DFT results

[r²SCAN+rVV10 shifted to the HSE06 gap] Cs2GeO2S in C2/m: direct optical absorption onset E_onset at 1 μm⁻¹ = 4.76 eV, theoretical absorption edge offset above Eg = 0.39 eV, direct optical absorption onset E_onset at 10 μm⁻¹ = 5.50 eV, α at 589 nm (direct transitions only) = 0.00 per μm, limiting efficiency of a 0.5-micrometre-thick solar cell based on the direct absorption spectrum = 0.0 %